{"formula": "Co2La6Ni", "sg": "P-31m, #162", "xc": "r2SCAN", "ΔHf [eV/atom]": -0.02}
{"formula": "ordered Hf0.75Ti0.25O2", "sg": "I-42m, #121", "case": "V_O^0 defect, O-rich chemical potentials, position 8i, (x, y, z) = (0.22, 0.22, 0.41)", "xc": "r2SCAN", "E_f [eV]": 6.00}
{"formula": "Y2MgCu2", "sg": "Cmmm", "xc": "r2SCAN", "elastic stiffness C44 [GPa]": 14.4, "elastic stiffness C55 [GPa]": 30.1, "elastic stiffness C66 [GPa]": 42.5}
{"formula": "S2SeSr6Te3", "sg": "C2, #5", "xc": "PET-OMAD-S (machine-learned potential)", "ΔHf [eV/atom]": -1.91}